Simulation summary

According to r2SCAN meta-GGA, cubic BaF2 in Fm-3m has a specific heat capacity at 300 K of 0.409 J/g·K.
According to r2SCAN meta-GGA, Ba2P2TeO9 in P-1 has a specific heat capacity at 300 K of 0.412 J/g·K.
At the r2SCAN meta-GGA level, C in Fd-3m shows a specific heat capacity at 300 K of 0.511 J/g·K.
At the r2SCAN meta-GGA level, hexagonal YInO3 in P63cm, no. 185 shows a specific heat capacity at 300 K of 0.403 J/g·K.
According to r2SCAN meta-GGA, α-quartz GeO2 in P3121, no. 152 has a specific heat capacity at 300 K of 0.502 J/g·K.
At the r2SCAN meta-GGA level, ZrAl8C7 in R-3m shows a specific heat capacity at 300 K of 0.700 J/g·K.